{"formula": "zinc-blende InSb", "sg": "F-43m", "xc": "DFT (PBEsol)", "cell volume [Å³]": 277.4, "number of atoms in the cell": 8, "volume per atom [Å³]": 34.68}
{"formula": "AgSb", "sg": "Fm-3m, No. 225", "xc": "hybrid DFT (HSE06)", "cell volume (Z = 4) [Å³]": 189.3}
{"formula": "AsI3", "sg": "R-3", "xc": "r2SCANh", "cell volume (hexagonal axes) [Å³]": 1045, "number of formula units Z": 6}
{"formula": "CoNi3Si8", "sg": "Pmmm", "xc": "GFN1-xTB (tight binding)", "cell volume (12 atoms) [Å³]": 174.4}
{"formula": "SrInGaS4", "sg": "I222, No. 23", "xc": "PET-MAD-S 1.6 (machine-learned potential)", "cell volume [Å³]": 349.9, "number of atoms in the cell": 14}
{"formula": "CdMn3O4", "sg": "R-3m", "xc": "r2SCAN+U", "cell volume (hexagonal axes) [Å³]": 275.5, "number of formula units Z": 3, "volume per atom [Å³]": 11.48}
{"formula": "Nb5AlP2", "sg": "I4/mcm", "xc": "DFT (r2SCAN)", "cell volume [Å³]": 515.2, "number of formula units Z": 4}
{"formula": "Po2Te", "sg": "P-3m1, No. 164", "xc": "DFT (r2SCAN)", "cell volume [Å³]": 224.3, "number of formula units Z": 2}
{"formula": "Na2Pt2B", "sg": "P4/mbm, No. 127", "xc": "DFT (r2SCAN)", "cell volume [Å³]": 159.8, "number of formula units Z": 2, "volume per atom [Å³]": 15.98}
{"formula": "HfZr2Rh3", "sg": "Immm, No. 71", "xc": "DFT (PBEsol)", "cell volume (Z = 2) [Å³]": 210.7}
{"formula": "RbPtO6I", "sg": "P312, No. 149", "xc": "SevenNet-0 (machine-learned potential)", "cell volume (Z = 1) [Å³]": 155.3, "volume per atom [Å³]": 17.26}
{"formula": "ZnSiO3", "sg": "C2/m", "xc": "MACE-MPA-0+D3(BJ) (machine-learned potential)", "cell volume (20 atoms) [Å³]": 208.3, "volume per atom [Å³]": 10.42}
{"formula": "VCuZn2Ga2", "sg": "P4/nmm, No. 129", "xc": "DFT (r2SCAN)", "cell volume [Å³]": 163.3, "number of atoms in the cell": 12, "volume per atom [Å³]": 13.61}
{"formula": "IrGa2Al6", "sg": "P-62m, No. 189", "xc": "DFT (r2SCAN)", "cell volume [Å³]": 147.9, "number of atoms in the cell": 9, "volume per atom [Å³]": 16.43}
{"formula": "Ba(IO3)2", "sg": "Pa-3", "xc": "HSEsol", "cell volume (36 atoms) [Å³]": 812.2}
{"formula": "Cs2TlScF6", "sg": "R3, No. 146", "xc": "DFT (r2SCAN)", "cell volume (hexagonal axes) [Å³]": 642.9, "number of formula units Z": 3}
{"formula": "Cd2HgSe3", "sg": "I-4m2, No. 119", "xc": "SevenNet-0 (machine-learned potential)", "cell volume [Å³]": 363.5, "number of formula units Z": 2, "volume per atom [Å³]": 30.29}
{"formula": "Mg2Cd2SeTe3", "sg": "Fmm2, No. 42", "xc": "DFT (PBEsol)", "cell volume [Å³]": 1024, "number of formula units Z": 4, "volume per atom [Å³]": 32.00}
{"formula": "zinc-blende beryllium sulfide", "sg": "F-43m, No. 216", "xc": "BEEF-vdW", "cell volume (8 atoms) [Å³]": 116.6}
{"formula": "Ir6In5B2", "sg": "P-62m, No. 189", "xc": "DFT (r2SCAN)", "cell volume [Å³]": 215.5, "number of atoms in the cell": 13}
{"formula": "Pb2MnO4", "sg": "P-421c, No. 114", "xc": "r2SCAN+U", "cell volume [Å³]": 855.1, "number of atoms in the cell": 56}
{"formula": "SrPdCuGe2", "sg": "I-4m2", "xc": "DFT (PBEsol)", "cell volume (Z = 2) [Å³]": 187.7, "volume per atom [Å³]": 18.77}
{"formula": "RbMnHfF7", "sg": "Cmcm, No. 63", "xc": "r2SCAN+U", "cell volume (Z = 4) [Å³]": 602.8}
{"formula": "NaRuIrO6", "sg": "P21/m, No. 11", "xc": "DFT (r2SCAN)", "cell volume (Z = 2) [Å³]": 200.2}
{"formula": "NaClF", "sg": "I4/mmm, No. 139", "xc": "WC", "cell volume (Z = 4) [Å³]": 202.5}
{"formula": "MgMo3O6", "sg": "Cm, No. 8", "xc": "DFT (r2SCAN)", "cell volume [Å³]": 229.8, "number of formula units Z": 2}
{"formula": "TiVCu4Al2", "sg": "P4/mmm, No. 123", "xc": "DFT (r2SCAN)", "cell volume [Å³]": 105.8, "number of atoms in the cell": 8}
{"formula": "Cr5B3", "sg": "I4/mcm, No. 140", "xc": "SCAN", "cell volume [Å³]": 287.0, "number of atoms in the cell": 32}
{"formula": "InSbSTe2", "sg": "Pm, No. 6", "xc": "rVV10", "cell volume [Å³]": 301.2, "number of atoms in the cell": 10}
{"formula": "Hf4SnGeSi2O16", "sg": "P-4m2, No. 115", "xc": "SevenNet-l3i5 (machine-learned potential)", "cell volume [Å³]": 283.5, "number of formula units Z": 1}
{"formula": "La2AlTe", "sg": "Cmcm, No. 63", "xc": "r2SCAN+D4", "cell volume [Å³]": 515.2, "number of formula units Z": 4, "volume per atom [Å³]": 32.20}
{"formula": "zinc germanium nitride", "sg": "P3m1, No. 156", "xc": "PBE+D3", "cell volume [Å³]": 47.76, "number of formula units Z": 1, "volume per atom [Å³]": 11.94}